Calculated properties

With r2SCAN, we obtain for Cs2CaF4 in I4/mmm a formation energy relative to the convex hull of 0.0 meV/atom, a cohesive energy per atom of 4.49 eV/atom and a D_calc of 4.23 g/cm^3.
Calculations on MgAg2Cd in Fm-3m with r2SCAN yield a 11 component of the elastic stiffness tensor in Voigt notation of 90.5 GPa, a 12 component of the elastic stiffness tensor in Voigt notation of 76.4 GPa and a 44 component of the elastic stiffness tensor in Voigt notation of 54.8 GPa.
Calculations on the junction between AlAs1−xPx (x = 0.4375) and InxAl1−xAs (x = 0.25) on GaAs(001) with HSE06 + SOC yield a conduction band lineup (In0.25Al0.75As measured from AlAs0.5625P0.4375) of 0.274 eV, a valence band lineup (AlAs0.5625P0.4375 measured from In0.25Al0.75As) of -0.397 eV, a calculated E_g(AlAs0.5625P0.4375) of 1.914 eV and a calculated E_g(In0.25Al0.75As) of 1.791 eV.
Calculations on ErMg(110) on a SrCaGe(001) substrate with r2SCAN+rVV10 yield a minimum interfacial distance of 2.88 Å and an interface dipole Δ of 1.75 eV.